Calculated properties

According to r2SCAN, rhombohedral Pd₃ZnIn₃ [R3̄m, No. 166] has a plasma frequency of 7.23 eV, a vF,rms of 9.99 ×10⁵ m/s, a product of resistivity and mean free path of 9.71 ×10⁻¹⁶ Ω m², a min. plasma freq. of 7.21 eV, a maximum plasma energy ħω_p of 7.27 eV and a ρλ along the most favorable axis of 9.55 ×10⁻¹⁶ Ω m².

According to r2SCAN, monoclinic K₃Ca₂SbO₆ [C2/m, No. 12] has an E_above_hull of 0.0 meV per atom, a cohesive energy (E_coh) of 4.46 eV per atom, a density of 3.80 g cm⁻³ and a formation energy with SOC of -2.261 eV per atom.

At the r2SCAN+rVV10 with HSE06 band edges level, the 2D heterostructure SnS₂/HfNBr (remark: this method failed a lab check: barrier for holes) shows a valence band step from the top layer to the bottom layer of 0.394 eV.

At the r2SCAN + spin-orbit coupling level, conduction-band electrons in orthorhombic Sr₂InGaS₅ [Cmc2₁, No. 36] shows a maximum PF/τ at 300 K with a Seebeck coefficient of at least 100 μV/K in magnitude of 5.4 ×10¹⁰ W/(m K² s).